{"compound": "ordered Sc0.5Al0.5N", "space_group": "P3m1", "system": "-1.5% [11-20] uniaxial strain", "method": "DFT-r2SCAN", "strain energy per atom [meV/atom]": 1.848, "tension-positive uniaxial stress [GPa]": -2.998}
{"compound": "RbLiHfS3", "space_group": "Cmcm", "system": "Ba dopant on a Rb site (Ba_Rb), at the defect's most favorable μ limit", "method": "r²SCAN with HSE06 band edges", "remark": "further charges may be stable", "formation energy (EF = Eg/2) [eV]": -0.72}